Simulation summary

NaBaSb (P4/nmm); vdW-DF3-opt2; conventional cell volume (Z = 2): 208.4 Å³; volume per atom: 34.73 Å³
Sr3V2O8 (Cmce); DFT-HSE06; conventional cell volume: 786.8 Å³; number of formula units Z: 4; volume per atom: 15.13 Å³
trigonal As2 Ge1 Mg1 (P3m1, no. 156); SCAN; conventional cell volume: 100.4 Å³; number of formula units Z: 1; volume per atom: 25.10 Å³
PmHTe (P-6m2); DFT-r2SCAN; conventional cell volume (3 atoms): 63.36 Å³; volume per atom: 21.12 Å³
WRuAg2 (Cmcm); DFT-r2SCAN; conventional cell volume (16 atoms): 252.9 Å³; volume per atom: 15.81 Å³
triclinic Hg4 S4 Se1 Zn1 (P1, no. 1); DFT-HSE06 (remark: doubtful: two programs disagree under PBEsol); conventional cell volume: 253.5 Å³; number of formula units Z: 1
bcc Fe (Im-3m); DFT-PBE; conventional cell volume: 22.92 Å³; number of atoms in the cell: 2
Ag2PbBr4 (C2/m); DFT-PBEsol; conventional cell volume (Z = 2): 423.1 Å³
cubic Fe4 Mn1 Nb1 (F-43m, no. 216); DFT-r2SCAN; conventional cell volume (Z = 4): 315.6 Å³
orthorhombic Ir1 Rh1 Sn1 (Pnma, no. 62); DFT-PBEsol; conventional cell volume: 187.9 Å³; number of formula units Z: 4; volume per atom: 15.65 Å³
Y2SbTe (P4/mmm); TM; conventional cell volume: 114.8 Å³; number of formula units Z: 1; volume per atom: 28.71 Å³
TiSiO4 (F-43m); DFT-r2SCAN; conventional cell volume (24 atoms): 491.1 Å³; volume per atom: 20.46 Å³
cubic Hg1 Po1 (F-43m, no. 216); r²SCAN+rVV10; conventional cell volume (8 atoms): 304.0 Å³; volume per atom: 38.00 Å³
BaMgZnSe3 (Cmcm); PET-OMat-S (machine-learned potential); conventional cell volume: 622.4 Å³; number of formula units Z: 4
La3OsIr2Ga3 (P-62m); DFT-r2SCAN; conventional cell volume: 188.9 Å³; number of formula units Z: 1
2H delafossite AgCoO2; SevenNet-0 (machine-learned potential); conventional cell volume (8 atoms): 92.28 Å³; volume per atom: 11.54 Å³
orthorhombic Bi1 Ga1 In4 P4 (Imm2, no. 44); DFT-PBEsol; conventional cell volume (Z = 2): 528.2 Å³; volume per atom: 26.41 Å³
tetragonal Ni4 P2 Tb1 (P4_2/mnm, no. 136); DFT-r2SCAN; conventional cell volume: 178.5 Å³; number of formula units Z: 2
tetragonal Ca2 Ge4 Ir1 Pt3 (P-4m2, no. 115); DFT-r2SCAN; conventional cell volume (10 atoms): 183.5 Å³
trigonal Al2 As3 Ga2 Sb1 (P3m1, no. 156); DFT-HSE06; conventional cell volume: 195.0 Å³; number of formula units Z: 1
triclinic As2 Br2 I1 S3 (P1, no. 1); r²SCAN+D4; conventional cell volume (16 atoms): 477.8 Å³
monoclinic Co2 Ru1 Si3 Ti3 (Cm, no. 8); PET-OMat-S (machine-learned potential); conventional cell volume: 273.8 Å³; number of formula units Z: 2
monoclinic Br6 Ga1 Na2 Tl3 (C2/m, no. 12); r²SCAN+rVV10; conventional cell volume: 750.0 Å³; number of atoms in the cell: 24
TaVW2 (Imm2); DFT-r2SCAN; conventional cell volume: 125.7 Å³; number of atoms in the cell: 8
body-centered cubic P; rev-vdW-DF2; conventional cell volume: 28.83 Å³; number of atoms in the cell: 2; volume per atom: 14.42 Å³
WRuAl2 (P4/mmm); vdW-DF-cx; conventional cell volume (4 atoms): 58.52 Å³
monoclinic Ba1 O10 P2 V2 (Cc, no. 9); r²SCAN+U; conventional cell volume: 1462 Å³; number of atoms in the cell: 120
monoclinic O5 S1 Sn1 (C2/c, no. 15); r²SCANh; conventional cell volume (28 atoms): 366.8 Å³; volume per atom: 13.10 Å³
HfCo3Si4 (Pm); MACE-MPA-0 (machine-learned potential); conventional cell volume: 199.1 Å³; number of atoms in the cell: 16
orthorhombic Al3 As1 In3 P3 Sb2 (Aem2, no. 39); DFT-r2SCAN; conventional cell volume: 1247 Å³; number of formula units Z: 4; volume per atom: 25.98 Å³
tetragonal Mn2 Mo1 N1 Sn1 (P4/mmm, no. 123); DFT-r2SCAN; conventional cell volume: 68.55 Å³; number of formula units Z: 1
orthorhombic N2 Ti1 V3 (Imma, no. 74); DFT-r2SCAN; conventional cell volume (24 atoms): 264.1 Å³